First-principles data

Fe2P-type Pt<sub>2</sub>Ge (P-62m, hexagonal) by HSEsol => unit cell volume (9 atoms) 134.4 Å³, volume per atom 14.93 Å³
orthorhombic CsCoCrO<sub>4</sub> (Pmmn, orthorhombic) by PBE+U => unit cell volume 408.8 Å³, number of atoms in the cell 28, volume per atom 14.60 Å³
InB3N4 (P-43m) by PBE => unit cell volume 65.16 Å³, number of atoms in the cell 8
trigonal Al<sub>2</sub>PAs (P3m1, trigonal) by PBEsol => unit cell volume 86.61 Å³, number of formula units Z 1
trigonal Ga<sub>5</sub>AlP<sub>6</sub> (P3m1, trigonal) by PET-OMat-S (machine-learned potential) => unit cell volume (12 atoms) 250.4 Å³
orthorhombic VNbN<sub>2</sub> (Pmm2, orthorhombic) by r2SCAN => unit cell volume 38.91 Å³, number of formula units Z 1, volume per atom 9.728 Å³
BaZrTeO6 (P312) by PBE0 => unit cell volume (Z = 1) 145.4 Å³
gamma-H<sub>4</sub>NI by rev-vdW-DF2 => unit cell volume 160.7 Å³, number of atoms in the cell 12, volume per atom 13.39 Å³